Bi₃TiO₇ in C222₁ was studied in DFT-HSE06, where its computed bandgap energy equals 0.08 eV.
C7H11ClN2OS in C2 was studied in DFT-HSE06, where its computed bandgap energy equals 5.01 eV.
Within DFT-r2SCAN, Y3Au3Sb4 in I-43d is found to have a maximum phonon frequency of 174 cm⁻¹, a ⟨ωph⟩ of 110 cm⁻¹, a Debye temperature from the first moment of the phonon density of states of 211 K, a maximum phonon gap of 14 cm⁻¹, a vibrational zero-point energy of 20.5 meV/atom and a specific heat cv at 298 K of 0.181 kJ/(kg K).
Ag₂SnSiS₄ in Pmn2₁ was studied in DFT-r2SCAN, where its powder d_eff equals 10.7 pm/V, its maximum SHG coefficient d for parallel pump and harmonic polarizations equals 21.4 pm/V and its Miller coefficient equals 0.046 pm/V.
The complex formed by sulfur replacing oxygen and a missing oxygen atom (S_O–v_O) in wurtzite ZnO in P6₃mc was studied in DFT-HSE06, where its metastable ε(+2/+1) − Ev equals 1.90 eV, its metastable Ec − ε(+2/+1) equals 0.63 eV, its metastable ε(+1/0) − Ev equals 1.38 eV and its metastable Ec − ε(+1/0) equals 1.15 eV.
Within DFT-r2SCAN, La₃Pt₇Ag₂ in R3̄m is found to have a (ρλ)_max (worst transport axis) of 24.4 ×10⁻¹⁶ Ω m².
Within DFT-r2SCAN, ScAsSe in I4/mmm is found to have an unscreened intraband plasma energy of 4.79 eV, a smallest principal value of unscreened ħω_p of 0.55 eV, a lowest plasmon frequency of 18.79 eV, an absorptance averaged over the solar spectrum in the opaque limit of 46 % and a width of the hyperbolic region of 0.79 eV.
ScTaN₂ in P6₃/mmc was studied in DFT-r2SCAN (remark: only rough, in a semimetal), where its plasma frequency anisotropy ωp,mid/ωp,max along the principal axes equals 1.
Within r2SCAN+rVV10, Ti₃IrS₈ in R3̄m is found to have an elastic stiffness C11 of 123 GPa, an elastic stiffness C12 of 35.3 GPa, an elastic stiffness C13 of 12.2 GPa, an elastic stiffness C33 of 42.0 GPa, an elastic stiffness C44 of 5.9 GPa and an elastic stiffness C14 of 1.1 GPa.
Within r2SCAN+rVV10 with HSE06 band edges, the SnO/arsenene vdW heterojunction is found to have a conduction band step from arsenene to SnO of 1.34 eV.
CB electrons in Ca₃(BH₄)₃(BO₃) in Cmc2₁ was studied in HSE06+SOC, where its thermoelectric power at 300 K and a carrier density of 1e+18 cm⁻³ equals -480 μV/K, its thermoelectric power at 300 K and a carrier density of 1e+19 cm⁻³ equals -285 μV/K and its thermoelectric power at 300 K and a carrier density of 1e+20 cm⁻³ equals -117 μV/K.
Within DFT-r2SCAN, Pt₆AgZn in P4/mmm is found to have an intensity reflection coefficient at 450 nm of 66 %, an intensity reflection coefficient at 550 nm of 68 %, an intensity reflection coefficient at 633 nm of 72 % and an intensity reflection coefficient at 650 nm of 72 %.